At the DFT-r2SCAN level, La2Au4Sn3Ge (P-4m2) shows a (ρλ)_max (worst transport axis) of 32.1 ×10⁻¹⁶ Ω m². At the DFT-r2SCAN level, orthorhombic Mg6InGa5 (Immm, No. 71) shows a (ρλ)_max (worst transport axis) of 9.86 ×10⁻¹⁶ Ω m². According to DFT-r2SCAN, tetragonal CoNiAs (P4/nmm, No. 129) has a (ρλ)_max (worst transport axis) of 29.4 ×10⁻¹⁶ Ω m². According to DFT-r2SCAN, tetragonal BaRhGe3 (I4mm, No. 107) has a (ρλ)_max (worst transport axis) of 22.8 ×10⁻¹⁶ Ω m². At the DFT-r2SCAN level, ScAgGe (P-6m2) shows a (ρλ)_max (worst transport axis) of 146 ×10⁻¹⁶ Ω m². At the DFT-r2SCAN level, tetragonal Mg4Au5Ga (P4/mmm, No. 123) shows a (ρλ)_max (worst transport axis) of 11.9 ×10⁻¹⁶ Ω m². According to DFT-r2SCAN, tetragonal Ca2Ni3PdP4 (P-4m2, No. 115) has a (ρλ)_max (worst transport axis) of 23.6 ×10⁻¹⁶ Ω m². According to r2SCAN+rVV10, monoclinic Y10Sb3Se7 (C2/m, No. 12) has a (ρλ)_max (worst transport axis) of 20.1 ×10⁻¹⁶ Ω m². According to DFT-r2SCAN, monoclinic Pt2Ag4Au3 (C2/m, No. 12) has a (ρλ)_max (worst transport axis) of 14.5 ×10⁻¹⁶ Ω m². At the DFT-r2SCAN level, orthorhombic Zr5Ge2Si2 (Cmce, No. 64) shows a (ρλ)_max (worst transport axis) of 27.7 ×10⁻¹⁶ Ω m². According to DFT-r2SCAN, tetragonal LaNiRhGaSn (P4/nmm, No. 129) has a (ρλ)_max (worst transport axis) of 19.5 ×10⁻¹⁶ Ω m². According to DFT-r2SCAN, Sc2Hf2Sn2C (I4/mmm) has a (ρλ)_max (worst transport axis) of 28.5 ×10⁻¹⁶ Ω m² and a transport spin polarisation of 3 %.